BeCu2GeS4 in No. 39 was studied in TM (remark: doubtful: it includes the strain energy of another functional's geometry), where its formation energy equals -0.49 eV/atom. KPrSiS4 in P21 was studied in derived from G0W0@HSE06 (remark: 4f levels left out), where its widening of HSE06's gap by G0W0 equals 1.12 eV.